Formula  Symmetry  System  Method  Remark  Result
antiperovskite CuCo₃N  -  -  PET-OMat-S (machine-learned potential)  -  formation energy 0.02 eV/atom
MnTl₃O₆  R-3, No. 148  -  DFT (r2SCAN)  -  total spin moment (SOC included) 0.80 μB per formula unit
Pd₇Mg₃  C2/m, No. 12  -  DFT (r2SCAN)  -  absorptive part of the interband relative permittivity at 3 eV 9.9; absorptive part of the interband relative permittivity at 5 eV 4.9
Hf₂Ce₂O₅S₂  I4/mmm, No. 139  -  DFT (r2SCAN)  -  local magnetic moment on Ce 0.96 μB
Ba₄Si₂Te₅Se₃  P1, No. 1  -  r²SCAN+rVV10  -  volume 34.2 Å^3/atom
PdSrSb  I4₁md, No. 109  -  r²SCAN+rVV10  -  ω_p 3.74 eV; RMS Fermi velocity 6.19 ×10⁵ m/s; resistivity–mean free path product (ρλ) 22.1 ×10⁻¹⁶ Ω m²; lowest free-carrier plasma energy 3.44 eV; largest principal plasma frequency 3.88 eV; figure of merit ρλ along the optimal transport axis 20.1 ×10⁻¹⁶ Ω m²
PdTa₃N  Cmcm, No. 63  -  DFT (r2SCAN)  -  volume 14.6 Å^3/atom
R-3m RbLuSe2(11-20) on P63/mmc MoTe2(0001), fit 2  -  -  r²SCAN+rVV10  -  work of separation 0.279 J/m2; minimum atom–atom distance between film and substrate 3.62 Å; interfacial dipole energy -0.335 eV
RhNb₂Ti  P4mm, No. 99  -  DFT (r2SCAN)  -  unscreened Drude plasma frequency ħω_p 4.77 eV; minimum Drude plasma frequency over polarization directions 3.75 eV; lowest plasmon excitation energy 11.17 eV; −Re(ε)/Im(ε) at a wavelength of 633 nm 0.34; solar-weighted absorptance of an optically thick sample 34 %; light transmittance τ_v of a 10 nm layer 20 %
Ga₃YGe  P2₁/m, No. 11  -  DFT (r2SCAN)  -  theoretical band-gap energy 0.00 eV
Pm-3m YPd3(100) on C2/m Al2O3(100)  -  -  r²SCAN+rVV10 with HSE06 band edges  this method failed a lab check: a barrier's change between two metals on one substrate  n-SBH 2.52 eV; p-SBH 4.12 eV
Ta₂S  P4/nmm, No. 129  -  r²SCAN+rVV10  metallic, and in good metals electrons carry most of the heat  ratio of bulk modulus to shear modulus 1.47; P-wave velocity V_P 3.93 km s⁻¹; transverse speed of sound 2.35 km s⁻¹; average elastic wave velocity v_m 2.60 km s⁻¹; T_Debye 302 K; lower limit of lattice thermal conductivity 0.73 W m⁻¹ K⁻¹
Sc₃Te₄  R3m, No. 160  -  vdW-DF3-opt2  -  mass density 5.44 g cm⁻³; formation energy ΔE_cp relative to the most competing phases 76 meV atom⁻¹; density of states at the Fermi level 0.36 per eV per atom
Ni₅ZrO₁₀B₂  Pmc2₁, No. 26  -  r²SCAN+U  -  valence band edge splitting ΔE_v between spin channels 0.57 eV; absolute difference between majority- and minority-spin CBM energies 0.06 eV
Al₂GaAg₅  Immm, No. 71  -  DFT (r2SCAN)  -  Ag-4d N(E_F) per eV per Ag atom 0.048; Ga-4s N(E_F) per eV per Ga atom 0.17; Ga-4p N(E_F) per eV per Ga atom 0.23; Al-3p N(E_F) per eV per Al atom 0.36
Pt₃RhLa₂As₄  P-4m2, No. 115  -  DFT (r2SCAN)  -  average Bader charge of La 1.66 e; average Bader charge of Rh -0.42 e; average Bader charge of Pt -0.80 e; average Bader charge of As -0.12 e
In₂Pt₉Mn  P4/mmm, No. 123  -  DFT (r2SCAN)  -  magnetic moment 0.38 Bohr magnetons per atom
SnIn₃Ag₁₂  P4/mmm, No. 123  -  PET-OMat-S (machine-learned potential)  -  C44 27.82 GPa; isotropic Poisson ratio (VRH) 0.421
Cr₅P₄O₁₆  P-1, No. 2  -  hybrid DFT (HSE06)  -  formation energy -2.29 eV/atom
cubic GdSb(100) deposited on cubic RuAl(100), fit 4  -  -  r²SCAN+rVV10  -  work of separation 4.29 J/m2; minimum atom–atom distance between film and substrate 2.67 Å; work function difference (film minus the substrate) -0.453 eV
Si₂BP  I-42d, No. 122  (1 0 1) face  r²SCAN+rVV10  may be polar  surface energy 1.91 J/m2
CuV₂  P2₁/m, No. 11  -  DFT (r2SCAN)  -  theoretical band-gap energy 0.00 eV
GeSiSe₃  C2/m, No. 12  Se-on-Si antisite defect, in the growth limit that most favours this defect  r²SCAN+rVV10 with HSE06 band edges  further charges may be stable  defect formation energy E^f for a mid-gap Fermi level 2.13 eV
NiCu₂CsCl₈  P-3, No. 147  -  hybrid DFT (HSE06)  -  theoretical band gap in one spin channel 4.03 eV
Al₄AsBi₃  Pmm2, No. 25  -  DFT-PBEsol  -  bulk modulus 48 GPa
KCuS₂O₈  P-1, No. 2  -  DFT (r2SCAN)  -  magnitude of the Cu quadrupole coupling constant 89.8 MHz; highest zero-field quadrupole resonance frequency of the Cu nuclei 44.9 MHz; principal component of the electric field gradient at the sulfur site -3.93 ×10²¹ V/m²; S-site field-gradient asymmetry parameter 0.80; magnitude of the S quadrupole coupling constant 6.60 MHz; highest zero-field quadrupole resonance frequency of the S nuclei 3.63 MHz
tetragonal SrTiN₂(001) deposited on cubic ZnSe(100), fit 2  -  -  r²SCAN+rVV10  -  work of separation 1.25 J/m2; minimum atom–atom distance between film and substrate 1.93 Å; interfacial dipole energy -2.13 eV
cubic NbIr₃(110) deposited on cubic CoGa(110)  -  -  r²SCAN+rVV10  -  work of separation 4.75 J/m2; minimum atom–atom distance between film and substrate 2.52 Å; work function difference (film minus the substrate) -0.438 eV
CuRuZrSc  P4mm, No. 99  -  HSE12  doubtful  average electron speed at the Fermi level 5.624 10⁵ m/s
Pt₃Co₇Fe₂  Cm, No. 8  -  DFT (r2SCAN)  doubtful: it relaxed to a cell whose proportions differ from the given one's by over 8%  formation energy -0.12 eV/atom
Rb3Sr2NpTe6  C2/m  -  r²SCAN+rVV10 shifted to the HSE06 gap  -  refractive index at 589 nm for light polarized at 5° to a 1.82; RI at 589 nm (along b) 2.31; refractive index at 589 nm for light polarized nearly perpendicular to the ab plane 2.70
half-Heusler PtScSb  -  -  DFT (r2SCAN)  -  5p orbital population per Sb atom (occupied states) 3.7; DOS-weighted average of E − E_VBM over occupied Sb 5p states -3.82 eV